[r²SCAN] Nb2BN (space group Cmcm): interband ε2 (0.5 eV) = 48, interband ε2 (0.75 eV) = 25, interband ε2 (1 eV) = 22, interband ε2 (1.25 eV) = 21, interband ε2 (1.5 eV) = 23, interband ε2 (2 eV) = 18